DFT results

PbNaSbS3 (space group Cm, monoclinic) by r²SCAN+rVV10 => unit-cell volume 288.8 Å³, number of formula units Z 2
Ba2SnSeS6 (space group Pmn21) by r2SCAN => unit cell volume (Z = 2) 520.2 Å³
chromium thorium oxide CrThO3 (space group Pnma, orthorhombic) by r²SCAN+U => volume of the unit cell 262.6 Å³, number of formula units Z 4
potassium hafnium sulfide K2Hf2S5 (space group C2/c, monoclinic) by r²SCAN+rVV10 => unit cell volume 929.5 Å³, number of formula units Z 4
NiMnO5P (space group C2/c, monoclinic) by r2SCAN => unit cell volume (32 atoms) 341.8 Å³, volume per atom 10.68 Å³
lithium copper phosphide Li2CuP (space group P6_3/mmc, hexagonal) by PBE => volume of the unit cell 108.6 Å³, number of formula units Z 2, volume per atom 13.57 Å³
MoW3Se4Te4 (space group Cm, monoclinic) by rev-vdW-DF2 => cell volume V 558.7 Å³, number of atoms in the cell 24
hafnium vanadium titanium oxide HfVTi2O8 (space group Cmmm, orthorhombic) by SevenNet-0 (machine-learned potential) => unit cell volume 268.3 Å³, number of atoms in the cell 24
hafnium platinum selenide HfPt2Se6 (space group P-3m1, trigonal) by rev-vdW-DF2 => unit-cell volume (9 atoms) 201.1 Å³
NaLaTi2O6 (space group Amm2) by SevenNet-0 (machine-learned potential) => volume of the conventional unit cell (Z = 2) 240.4 Å³
Nb-W compound Nb5W (space group P4/mmm, tetragonal) by r2SCAN => unit cell volume (6 atoms) 105.4 Å³
rubidium osmium oxide RbOs2O6 (space group Fd-3m, cubic) by PBEsol => unit-cell volume (Z = 8) 1035 Å³, volume per atom 14.38 Å³
magnesium zinc bromide MgZnBr4 (space group P2/m, monoclinic) by rev-vdW-DF2 => volume of the conventional unit cell (6 atoms) 155.8 Å³, volume per atom 25.96 Å³
In3AsP2 (space group Cc, monoclinic) by r²SCAN+rVV10 => unit-cell volume (Z = 4) 631.7 Å³
barium rhodium palladium germanide BaRhPdGe2 (space group I-4m2, tetragonal) by r2SCAN => cell volume V (10 atoms) 220.1 Å³
TiV9O25 (space group P-1) by HSE06 => unit cell volume (70 atoms) 984.9 Å³
silicon tetrahydride (SiH4) (space group Cmcm, orthorhombic) by LDA => conventional cell volume (20 atoms) 133.9 Å³
KVO2(OH)2 (space group Fdd2) by r2SCAN => volume of the conventional unit cell (64 atoms) 858.9 Å³
iridium aluminum silicide Ir19Al14Si28 (space group I4/mmm, tetragonal) by r2SCAN => cell volume V (Z = 2) 1831 Å³
niobium tantalum vanadium silicide NbTaV2Si4 (space group Pmmm, orthorhombic) by PET-MAD-S 1.6 (machine-learned potential) => conventional cell volume 114.5 Å³, number of atoms in the cell 8
InGaSb2O8 (space group P-1) by r2SCAN => volume of the unit cell 138.3 Å³, number of atoms in the cell 12
Ta3Nb2Te (space group P21/c) by r2SCAN => conventional cell volume (24 atoms) 523.4 Å³
PbCs2F2Cl2 (space group I4/mmm, tetragonal) by PET-MAD-S 1.6 (machine-learned potential) => unit-cell volume (14 atoms) 415.4 Å³, volume per atom 29.67 Å³
Ti-Hf compound Ti3Hf (space group P6_3/mmc, hexagonal) by r2SCAN => cell volume V 148.4 Å³, number of atoms in the cell 8